When V₅Si₃ (pentavanadium trisilicide) (I4/mcm) is calculated with revTPSS, the unit cell volume (Z = 4) is 407.0 Å³ and the volume per atom is 12.72 Å³.
When Y₃PTe₂ (P-3m1) is calculated with MS2, the unit cell volume is 159.8 Å³ and the number of formula units Z is 1.
When Mo2NiRh (Pmm2) is calculated with GGA-PBEsol, the unit cell volume is 54.21 Å³ and the number of formula units Z is 1.
We ran PW91 on NiFe (P-6m2) and found that its unit cell volume (Z = 1) is 22.65 Å³.
We ran r²SCAN on NaTa₃BS₄ (Pm) and found that its unit cell volume is 330.8 Å³ and its number of formula units Z is 2.
When Ag₂MnCO₂F₅ (P-1) is calculated with r2SCANh, the unit cell volume (Z = 1) is 155.7 Å³.
We ran GGA-PBE on Pb₄Nb₂O₉ (P-3m1) and found that its unit cell volume is 246.2 Å³ and its number of formula units Z is 1.
When ThSi2-type yttrium disilicide is calculated with GGA-PBEsol, the unit cell volume (Z = 4) is 224.5 Å³.
We ran PET-OMAD-S+D3(BJ) (machine-learned potential) on CsMg₂Cd₂As₃ (Pmmm) and found that its unit cell volume is 197.6 Å³ and its number of formula units Z is 1.
When α-quartz silica (P3₂21) is calculated with GGA-PBE, the unit cell volume (Z = 3) is 117.0 Å³.
We ran SevenNet-l3i5+D3(BJ) (machine-learned potential) on ZrP₂O₆F₂ (P-3m1) and found that its unit cell volume (11 atoms) is 157.4 Å³.
When LaScSb (I4/mmm) is calculated with r²SCAN, the unit cell volume (Z = 4) is 348.1 Å³ and the volume per atom is 29.01 Å³.
We ran r²SCAN on PaTaC2 (R-3m) and found that its unit cell volume (hexagonal axes) is 160.6 Å³ and its number of atoms in the cell is 12.
We ran PET-MAD-S 1.6 (machine-learned potential) on CsRbAs₃ (Fmmm) and found that its unit cell volume is 1524 Å³ and its number of formula units Z is 8.
We ran PBE+U on Cs₂V₂Bi₂O₇ (Imm2) and found that its unit cell volume (Z = 2) is 628.2 Å³ and its volume per atom is 24.16 Å³.
When PrNi₂Sn₂ (I4/mmm) is calculated with r²SCAN, the unit cell volume is 204.1 Å³, the number of atoms in the cell is 10 and the volume per atom is 20.41 Å³.
We ran GGA-PBE on LaCe₃N (Pm-3m) and found that its unit cell volume (5 atoms) is 122.4 Å³ and its volume per atom is 24.49 Å³.
When ZrAuZn (P6₃/mmc) is calculated with r²SCAN, the unit cell volume (Z = 2) is 105.2 Å³.
When CsTi₃Bi₅ (P6/mmm) is calculated with r2SCAN+D3, the unit cell volume (Z = 1) is 271.1 Å³ and the volume per atom is 30.12 Å³.
When K₃Pu₂O₅F₂ (I4/mmm) is calculated with r²SCAN, the unit cell volume is 409.7 Å³, the number of formula units Z is 2 and the volume per atom is 17.07 Å³.
We ran GGA-PBEsol on La4SbP2S (P2/m) and found that its unit cell volume is 223.1 Å³, its number of atoms in the cell is 8 and its volume per atom is 27.89 Å³.
When Hf₂PdNiSi₄ (Pm) is calculated with r²SCAN, the unit cell volume (Z = 1) is 124.3 Å³.
We ran r2SCAN+U on CoFeF₆ (P4₂nm) and found that its unit cell volume is 197.3 Å³ and its number of atoms in the cell is 16.
We ran PET-OMat-S (machine-learned potential) on PbSi₄Ge₅ (Cm) and found that its unit cell volume is 476.6 Å³, its number of atoms in the cell is 20 and its volume per atom is 23.83 Å³.
We ran optB88-vdW on rock salt lead selenide and found that its unit cell volume (Z = 4) is 238.4 Å³.
We ran r2SCAN+rVV10 on Bi₂In₁₃Se₂₁ (P-3) and found that its unit cell volume (Z = 1) is 936.7 Å³.
We ran GGA-PBEsol on YCo₂Ge₂ (I4/mmm) and found that its unit cell volume (Z = 2) is 152.5 Å³.
We ran MACE-MPA-0 (machine-learned potential) on LiSr₄Nb₃O₁₂ (Im-3m) and found that its unit cell volume (Z = 2) is 541.3 Å³ and its volume per atom is 13.53 Å³.
When MnThI₆ (R3) is calculated with r2SCAN+U+rVV10, the unit cell volume (hexagonal axes) is 988.6 Å³ and the number of atoms in the cell is 24.
When C₄H₂N₄S₄ (C2/c) is calculated with r2SCAN+D3(BJ)-ATM, the unit cell volume (56 atoms) is 809.3 Å³.
When LaSiGeNbO₈ (I-4m2) is calculated with r²SCAN, the unit cell volume is 297.0 Å³ and the number of formula units Z is 2.
When Cu6MgOF11 (P1) is calculated with r2SCAN+U, the unit cell volume is 226.3 Å³, the number of atoms in the cell is 19 and the volume per atom is 11.91 Å³.